First-principles data

[r2SCAN] orthorhombic LaScO3 (Pnma), at 300 K: κL along a = 4.7 W m⁻¹ K⁻¹, b-axis lattice thermal conductivity = 5.2 W m⁻¹ K⁻¹, lattice thermal conductivity along [001] = 5.5 W m⁻¹ K⁻¹
[r²SCAN+rVV10] (01-15) Bi2Ge3Te6 surface (R3m), terminated by a half-occupied layer of Ge, with Te, Te, Bi and Ge beneath: E_vac − EF = 4.62 eV
[r2SCAN] SrAgF4 (C2/m): main component Vzz of the EFG tensor at F = 9.62 ×10²¹ V/m², η of the EFG at F = 0.07
[HSE06] HfSnSe3 (Pnma): calculated minimum direct energy gap = 1.35 eV